Simulation summary

According to SevenNet-0 (machine-learned potential), Sr3Ge2O7 (I4/mmm, no. 139) has a unit cell volume (Z = 2) of 303.7 Å³. At the vdW-DF level, zinc(II) bromide (R-3m, no. 166) shows a cell volume (hexagonal axes) of 243.8 Å³, a number of atoms in the cell of 9 and a volume per atom of 27.08 Å³. According to MACE-MPA-0 (machine-learned potential), MnRu5Al4 (P4/mmm) has a volume of the unit cell (10 atoms) of 135.3 Å³. According to PET-OMat-S (machine-learned potential), Au3Cu2Sn intermetallic (R32, no. 155) has a cell volume (hexagonal axes) of 337.7 Å³, a number of atoms in the cell of 18 and a volume per atom of 18.76 Å³. According to mBEEF, rock-salt barium monosulfide has a volume of the unit cell of 267.9 Å³ and a number of formula units Z of 4. At the OFR2 level, CaIrP (P-6m2) shows a cell volume V of 58.31 Å³ and a number of atoms in the cell of 3. At the r2SCAN level, AgY2AsTe2 (I-4m2, no. 119) shows a conventional cell volume (Z = 2) of 430.0 Å³ and a volume per atom of 35.83 Å³. At the SevenNet-l3i5+D3(BJ) (machine-learned potential) level, Ag8SO3 (F-43m, no. 216) shows a unit cell volume (48 atoms) of 974.3 Å³ and a volume per atom of 20.30 Å³. At the r²SCANh level, Ca7CuPd8Te8O48 (P-1, no. 2) shows a cell volume V (Z = 1) of 905.0 Å³ and a volume per atom of 12.57 Å³. According to LDA, the yttrium scandium indium nitride YSc2In2N5 (C2/m, no. 12) has a unit-cell volume (Z = 2) of 240.4 Å³. At the r2SCAN level, HSe (P-1, no. 2) shows a conventional cell volume (Z = 2) of 79.01 Å³. According to r2SCAN, V8Ga4BC3 (R3m) has a cell volume (hexagonal axes, Z = 3) of 571.3 Å³. According to LDA, 2H-gallium(III) antimonide has a unit cell volume of 110.4 Å³ and a number of atoms in the cell of 4. According to r2SCAN, Hf4IrAu intermetallic (P4/mmm, no. 123) has a unit-cell volume of 117.2 Å³ and a number of formula units Z of 1. At the PBEsol level, LaAuCdCu intermetallic (F-43m, no. 216) shows a unit-cell volume (16 atoms) of 336.9 Å³. According to r2SCAN, CuAgIn2S4 (I-4) has a unit cell volume (16 atoms) of 365.3 Å³. According to r2SCAN, the sodium actinium lutetium selenide Na2AcLuSe4 (P2/m, no. 10) has a unit-cell volume (8 atoms) of 221.3 Å³. At the PBEsol level, Cd5S4Te (P3m1) (remark: doubtful: two programs disagree under PBEsol) shows a volume of the unit cell of 528.5 Å³ and a number of formula units Z of 2. According to MACE-MPA-0 (machine-learned potential), Ag6SbPSe6 (R3, no. 146) has a cell volume V (hexagonal axes, Z = 3) of 1069 Å³. According to r2SCAN, silver titanyl phosphate (Pna21, no. 33) has a unit-cell volume of 828.8 Å³ and a number of formula units Z of 8. According to HSE06, HfTiNbSn intermetallic (P4mm, no. 99) has a unit cell volume (4 atoms) of 77.82 Å³. At the HSE06+D3 level, ZrTeHI (R3m, no. 160) shows a unit-cell volume (hexagonal axes, 12 atoms) of 273.5 Å³. According to r²SCAN+rVV10, NiAs2S4 (P21/c, no. 14) has a volume of the conventional unit cell of 291.3 Å³ and a number of formula units Z of 2. At the r2SCAN level, the hafnium niobium carbide Hf5NbC6 (C2/m, no. 12) shows a unit cell volume (Z = 2) of 294.0 Å³.